First-principles data

pilsenite (Bi4Te3) (space group R-3m) (at 300 K) was studied in r2SCAN+rVV10 (remark: metallic, and in good metals electrons carry most of the heat; the lattice part leaves out scattering by electrons, so may be too high), where its lattice thermal conductivity (a) equals 2.0 W/(m K) and its lattice thermal conductivity (b) equals 2.0 W/(m K).
Within r2SCAN, InZn2PN4 (space group Pmn2_1) (at 600 K) is found to have a lattice thermal conductivity of 12 W/(m K), an isotopically pure lattice thermal conductivity of 13 W/(m K), a lattice thermal conductivity in 100 nm grains of 5.5 W/(m K), a lattice thermal diffusivity of 3.9 mm²/s, an isochoric heat capacity of 3.21 MJ/(m³ K) and a heat capacity weighted anharmonic linewidth percent of frequency of 2.1.
Y2O2Te (space group Fddd) (at 300 K) was studied in r2SCAN, where its lattice thermal conductivity equals 4.9 W/(m K), its isotopically pure lattice thermal conductivity equals 5.0 W/(m K), its lattice thermal conductivity in 100 nm grains equals 3.7 W/(m K), its lattice thermal diffusivity equals 2.6 mm²/s, its isochoric heat capacity equals 1.91 MJ/(m³ K) and its heat capacity weighted anharmonic linewidth percent of frequency equals 1.7.
BaMgS2 (space group Pmmn) (at 300 K) was studied in r2SCAN+rVV10, where its lattice thermal conductivity equals 3.7 W/(m K), its isotopically pure lattice thermal conductivity equals 3.7 W/(m K), its lattice thermal conductivity in 100 nm grains equals 2.5 W/(m K), its lattice thermal diffusivity equals 2.4 mm²/s, its isochoric heat capacity equals 1.52 MJ/(m³ K) and its heat capacity weighted anharmonic linewidth percent of frequency equals 2.4.
Within r2SCAN, BiSrF7 (space group P2_1/m) (at 300 K) is found to have a lattice thermal conductivity of 0.82 W/(m K), an isotopically pure lattice thermal conductivity of 0.82 W/(m K), a lattice thermal conductivity in 100 nm grains of 0.79 W/(m K), a lattice thermal diffusivity of 0.32 mm²/s, an isochoric heat capacity of 2.58 MJ/(m³ K) and a heat capacity weighted anharmonic linewidth percent of frequency of 6.5.
Within r2SCAN, Mo2Sr3N6 (space group Imm2) (at 300 K) is found to have a lattice thermal conductivity of 6.2 W/(m K), an isotopically pure lattice thermal conductivity of 6.2 W/(m K), a lattice thermal conductivity in 100 nm grains of 4.3 W/(m K), a lattice thermal diffusivity of 3.1 mm²/s, an isochoric heat capacity of 2.02 MJ/(m³ K) and a heat capacity weighted anharmonic linewidth percent of frequency of 2.0.
CaTiTeO6 (space group P-31c) (at 300 K) was studied in r2SCAN, where its lattice thermal conductivity (a) equals 8.5 W/(m K), its lattice thermal conductivity (b) equals 8.5 W/(m K) and its lattice thermal conductivity (c) equals 4.2 W/(m K).
LaMoO4 (space group Cmcm) (at 600 K) was studied in r2SCAN+U, where its lattice thermal conductivity equals 2.7 W/(m K), its isotopically pure lattice thermal conductivity equals 2.7 W/(m K), its lattice thermal conductivity in 100 nm grains equals 2.3 W/(m K), its lattice thermal diffusivity equals 1.1 mm²/s, its isochoric heat capacity equals 2.53 MJ/(m³ K) and its heat capacity weighted anharmonic linewidth percent of frequency equals 7.3.
MgTi2O2(PO4)2 (space group P21/c) (at 600 K) was studied in r2SCAN, where its lattice thermal conductivity equals 3.2 W/(m K), its isotopically pure lattice thermal conductivity equals 3.2 W/(m K), its lattice thermal conductivity in 100 nm grains equals 2.8 W/(m K), its lattice thermal diffusivity equals 1.0 mm²/s, its isochoric heat capacity equals 3.10 MJ/(m³ K) and its heat capacity weighted anharmonic linewidth percent of frequency equals 3.7.
Within r2SCAN, Y2Ba3F12 (space group P4/mbm) (at 300 K) is found to have a lattice thermal conductivity (a) of 1.0 W/(m K), a lattice thermal conductivity (b) of 1.0 W/(m K) and a lattice thermal conductivity (c) of 1.2 W/(m K).
ScSnNbO6 (space group P42nm) (at 600 K) was studied in r2SCAN, where its lattice thermal conductivity equals 5.8 W/(m K), its isotopically pure lattice thermal conductivity equals 5.8 W/(m K), its lattice thermal conductivity in 100 nm grains equals 4.5 W/(m K), its lattice thermal diffusivity equals 1.8 mm²/s, its isochoric heat capacity equals 3.20 MJ/(m³ K) and its heat capacity weighted anharmonic linewidth percent of frequency equals 4.4.
Within r2SCAN+U, Co2GeO4 (space group R-3m) (at 300 K) is found to have a lattice thermal conductivity (a) of 22 W/(m K), a lattice thermal conductivity (b) of 22 W/(m K) and a lattice thermal conductivity (c) of 24 W/(m K).